Computed values

Within DFT (r2SCAN), SrCaZn2 in P4/mmm is found to have an energy above the convex hull of 62 meV per atom, a cohesive energy (E_coh) of 1.88 eV per atom, an electronic density of states at the Fermi level N(E_F) of 0.60 per eV per atom, a γ_band of 5.60 mJ/(mol K²) and a calculated density of 3.99 g/cm3.